Computed values

Within r2SCAN meta-GGA, Sr2O(CN2) [Ibam] is found to have a magnetic moment of 0.00 μB per formula unit.